Computed values

At the r2SCAN meta-GGA level, tetragonal BaNiSn₃ [I4mm, tetragonal] shows a Ni NQCC (absolute value) of 7.52 MHz and a highest pure quadrupole resonance frequency of nickel of 3.76 MHz.
According to r2SCAN meta-GGA, monoclinic CaNiGe [P2₁/c, monoclinic] has a Ni NQCC (absolute value) of 6.48 MHz, a highest pure quadrupole resonance frequency of nickel of 3.43 MHz, an EFG Vzz (Ge) of -10.1 ×10²¹ V/m², a ηQ(Ge) of 0.99, a Ge NQCC (absolute value) of 47.9 MHz and a highest pure quadrupole resonance frequency of germanium of 7.30 MHz.
According to r2SCAN+rVV10, α-Hg₃S₂Cl₂ has a Cl NQCC (absolute value) of 9.38 MHz and a highest pure quadrupole resonance frequency of chlorine of 4.69 MHz.
At the r2SCAN meta-GGA level, triclinic AuGaSb [P1̄, triclinic] shows a Sb NQCC (absolute value) of 107 MHz and a highest pure quadrupole resonance frequency of antimony of 28.8 MHz.
At the r2SCAN+U level, trigonal Sr₃Ta₂VO₉ [P3̄m1, trigonal] shows a V NQCC (absolute value) of 0.159 MHz and a highest pure quadrupole resonance frequency of vanadium of 0.033 MHz.
At the r2SCAN meta-GGA level, AgZn2BO4 [I-42m] shows an O NQCC (absolute value) of 3.54 MHz and a highest pure quadrupole resonance frequency of oxygen of 0.954 MHz.
At the r2SCAN+rVV10 level, trigonal Fr₆Po₂O [P3̄m1, trigonal] shows an O NQCC (absolute value) of 0.769 MHz and a highest pure quadrupole resonance frequency of oxygen of 0.231 MHz.
At the r2SCAN meta-GGA level, rhombohedral La₂Co [R3̄m, rhombohedral] shows a Co NQCC (absolute value) of 11.5 MHz and a highest pure quadrupole resonance frequency of cobalt of 2.46 MHz.
At the r2SCAN meta-GGA level, tetragonal Nb₁₄MoIn [P4/mmm, tetragonal] shows an In NQCC (absolute value) of 2.31 MHz and a highest pure quadrupole resonance frequency of indium of 0.384 MHz.
According to r2SCAN+rVV10, CsIn2Bi2 [I4/mmm] has an In NQCC (absolute value) of 53.2 MHz, a highest pure quadrupole resonance frequency of indium of 8.86 MHz, an EFG Vzz (Bi) of -5.20 ×10²¹ V/m², a ηQ(Bi) of 0.00, a Bi NQCC (absolute value) of 53.1 MHz and a highest pure quadrupole resonance frequency of bismuth of 8.85 MHz.
At the r2SCAN meta-GGA level, tetragonal Zr₂Ni₂Ga [P4/mbm, tetragonal] shows a Ni NQCC (absolute value) of 25.7 MHz, a highest pure quadrupole resonance frequency of nickel of 12.9 MHz, an EFG Vzz (Ga) of 6.34 ×10²¹ V/m², a ηQ(Ga) of 0.00, a Ga NQCC (absolute value) of 26.2 MHz and a highest pure quadrupole resonance frequency of gallium of 13.1 MHz.
At the r2SCAN+rVV10 level, KEuCu2Te4 [P4mm] shows a Eu NQCC (absolute value) of 13.9 MHz, a highest pure quadrupole resonance frequency of europium of 4.18 MHz, an EFG Vzz (Cu) of -1.80 ×10²¹ V/m², a ηQ(Cu) of 0.09, a Cu NQCC (absolute value) of 9.56 MHz and a highest pure quadrupole resonance frequency of copper of 4.79 MHz.
At the r2SCAN meta-GGA level, CaNi2Zn10 [Fmmm] shows a Ni NQCC (absolute value) of 9.90 MHz and a highest pure quadrupole resonance frequency of nickel of 5.00 MHz.
At the r2SCAN+U level, monoclinic NaTiVCl₆ [C2/c, monoclinic] shows a Ti NQCC (absolute value) of 52.6 MHz, a highest pure quadrupole resonance frequency of titanium of 11.3 MHz, an EFG Vzz (V) of -0.28 ×10²¹ V/m², a ηQ(V) of 0.79, a V NQCC (absolute value) of 0.353 MHz and a highest pure quadrupole resonance frequency of vanadium of 0.071 MHz.
At the r2SCAN+rVV10 level, KNiNpSe3 [P21/m] shows a Ni NQCC (absolute value) of 14.8 MHz and a highest pure quadrupole resonance frequency of nickel of 8.10 MHz.
According to r2SCAN meta-GGA, tetragonal CoNiPt₂ [P4/mmm, tetragonal] has a Ni NQCC (absolute value) of 7.66 MHz and a highest pure quadrupole resonance frequency of nickel of 3.83 MHz.